DFT results

[DFT (r2SCAN)] ordered ZnSn0.5Ge0.5P2(101) slab (space group I-4, #82), outermost layer half a plane of P, subsurface Zn and, on the other side, outermost layer half a plane of P, subsurface Zn, P and Ge: average surface energy = 0.89 J/m², onset of empty surface states below the bulk CB edge = 0.39 eV, directionally averaged mean tensile surface stress f = 1.6 N/m
[hybrid DFT (HSE06)] Ba2SrCaSb2O (space group Immm, #71): calculated Eg^dir = 0.90 eV, calculated fundamental gap including spin–orbit effects = 0.75 eV, calculated minimum direct band gap with spin-orbit coupling = 0.75 eV